DFT results

## Ba2ZnN2 (I4/mmm), nitrogen on the zinc site
r²SCAN with HSE06 band edges results
remark: further charges may be stable
0–0 transition energy for hole capture starting from charge state +1: 0.67 eV
classical hole capture barrier (q = +1): 0.00 eV

## amorphous tantalum zirconium oxide (Ta0.61Zr0.39O2.305)
r²SCAN with HSE06's shift results
remark: a learned potential made the glass
theoretical optical band gap Eg from the Tauc plot: 4.71 eV
refractive index (633 nm): 2.131

## YNi3Ga2 (P6/mmm)
r2SCAN meta-GGA results
percentage change in lattice constant a for a volume change of 1%: 0.38
percent expansion of the c axis for 1% volume expansion: 0.24

## Ba3Mo2O7 (I4/mmm), (100) surface, ending in Ba3Mo2O7 over Ba3Mo2O7, from the bulk band edges
r²SCAN+U results
VBM depth below vacuum: 2.77 eV

## Pd2NbGa (P4/mmm)
r2SCAN meta-GGA results
small-sphere absorption in water over the 400–700 nm range: 17 μm²/μm³
small-sphere absorption in water over the 700–1350 nm range: 5.3 μm²/μm³

## Ag3AsSe4 (I-42m)
r²SCAN+rVV10 results
ε1 at 633 nm: 7.3
imaginary permittivity ε″ at 633 nm: 2.8

## Mn2O(BO3) (P21/c)
r²SCAN+U results
distance between the nearest boron and oxygen atoms: 1.35 Å
distance between the nearest manganese and oxygen atoms: 1.89 Å

## AgBSe2 (C2/c)
HSE06 + spin-orbit coupling results
Seebeck coefficient at zero doping and 900 K with 1/τ(E) ∝ DOS(E): 357 μV K⁻¹